Mg₂CdSeS₂ [Cmc2₁], point defect F_Se, under the most favorable growth conditions for the defect
functional: r2SCAN+rVV10 with HSE06 band edges
remark: further charges may be stable
formation energy in the +1 charge state with the Fermi level at the valence band maximum: -0.70 eV
formation energy in the -1 charge state with the Fermi level at the valence band maximum: 4.14 eV